Calculated properties

Q: What does r2SCAN+rVV10 give for B2O3 in No. 9?
A: The net magnetic moment is 0.00 μB/formula unit.

Q: What does r2SCAN give for Ti4Fe3Co in Im-3m (remark: doubtful)?
A: The net magnetic moment is 1.10 μB/formula unit.

Q: What does LDA give for CrCo2Ni9 in P4/mmm?
A: The net magnetic moment is 8.25 μB/formula unit.

Task: estimate the r2SCAN result for LaNiIrGa2 in P4/nmm.
Answer: net magnetic moment 0.00 μB/formula unit

Q: What does PBE give for Fe16GeSi6Zr6 in No. 225 (remark: another spin order may be lower)?
A: The net magnetic moment is 5.77 μB/formula unit.

Task: estimate the r2SCAN result for Ho2ThAsSe2 in Immm (remark: 4f moments left out).
Answer: net magnetic moment 0.00 μB/formula unit

Q: What does PBEsol give for MnNi3 in No. 166?
A: The net magnetic moment is 4.64 μB/formula unit.

Q: What does r2SCAN+rVV10 give for Cd2Zn5Cl12 in Cm?
A: The net magnetic moment is 0.00 μB/formula unit.

Task: estimate the r2SCAN result for AsTiV in No. 139.
Answer: net magnetic moment 0.00 μB/formula unit

Task: estimate the r2SCAN result for Co7Nb2 in No. 69.
Answer: net magnetic moment 9.76 μB/formula unit

Task: estimate the r2SCAN+rVV10 result for Cl9K2Nb3 in No. 12.
Answer: net magnetic moment 0.00 μB/formula unit

Task: estimate the r2SCAN result for TaNbTiVO8 in Cm (remark: another spin order may be lower).
Answer: net magnetic moment 2.61 μB/formula unit

Task: estimate the r2SCAN result for CuF5KLi in No. 38.
Answer: net magnetic moment 0.00 μB/formula unit

Task: estimate the r2SCAN+rVV10 result for Y3BiSe6 in P21/m.
Answer: net magnetic moment 0.00 μB/formula unit

Q: What does r2SCAN give for BiSc6S3 in P21/m?
A: The net magnetic moment is 0.00 μB/formula unit.

Q: What does PBE give for K5Mn6Sb6 in No. 35?
A: The net magnetic moment is 0.00 μB/formula unit.

Q: What does r2SCAN give for UIr2Ge2 in P4/nmm (remark: not the ground state)?
A: The net magnetic moment is 2.55 μB/formula unit.

Task: estimate the r2SCAN+rVV10 result for GeIn2N4Zn in No. 121.
Answer: net magnetic moment 0.00 μB/formula unit

Q: What does r2SCAN+U give for alpha-MnNaO2 in No. 12?
A: The net magnetic moment is 0.00 μB/formula unit.

Task: estimate the r2SCAN result for Cr3InS6 in No. 146.
Answer: net magnetic moment 9.0 μB/formula unit

Task: estimate the r2SCAN result for Sc4Ir3 in R-3m.
Answer: net magnetic moment 0.00 μB/formula unit

Q: What does r2SCAN give for Co2Ge2Np in No. 139?
A: The net magnetic moment is 0.00 μB/formula unit.

Task: estimate the PBEsol result for FeNi9Pt2 in No. 123.
Answer: net magnetic moment 9.68 μB/formula unit

Task: estimate the r2SCAN+rVV10 result for Ga2O3Sn2 in No. 1.
Answer: net magnetic moment 0.00 μB/formula unit